Simulation summary

| Formula | Space group | Functional | Result |
|---|---|---|---|
| Na2Cu2UTe4 | C2/m | r²SCAN+rVV10 | barycentre of the filled part of the Te 5s band referenced to the Fermi energy -11.52 eV; Te 5p electron count per atom (filled states) 4.7; barycentre of the filled part of the Te 5p band referenced to the Fermi energy -3.11 eV |
| Rb2TlTeS | P21/m | r²SCAN+rVV10 | barycentre of the filled part of the Te 5s band referenced to the Fermi energy -10.93 eV; Te 5p electron count per atom (filled states) 4.6; barycentre of the filled part of the Te 5p band referenced to the Fermi energy -2.18 eV; S 3p electron count per atom (filled states) 5.1; barycentre of the filled part of the S 3p band referenced to the Fermi energy -1.85 eV |
| LaCo2GaC | Cmcm | r2SCAN | barycentre of the filled part of the Ga 4s band referenced to the Fermi energy -6.72 eV; Ga 4p electron count per atom (filled states) 2.4; barycentre of the filled part of the Ga 4p band referenced to the Fermi energy -2.58 eV; C 2p electron count per atom (filled states) 3.2; barycentre of the filled part of the C 2p band referenced to the Fermi energy -3.66 eV |
| RbNaInI6 | P1 | r²SCAN+rVV10 | barycentre of the filled part of the I 5p band referenced to the Fermi energy -2.70 eV |
| Y6AsSe5 | C2/m | r2SCAN | barycentre of the filled part of the Se 4p band referenced to the Fermi energy -5.19 eV |